DFT results

GGA-PBEsol gives Zr3Ni4Sb4 (space group #121) a bulk modulus of 121 GPa.
r²SCAN gives spinel cadmium aluminum oxide a bulk modulus of 196 GPa.
PET-OMat-S (machine-learned potential) predicts that Zr4Ir2Co (space group #166) has a bulk modulus of 152 GPa.
PET-OMAD-S (machine-learned potential) predicts that Mg5CdS2Se2Te2 (space group #1) has a bulk modulus of 45 GPa.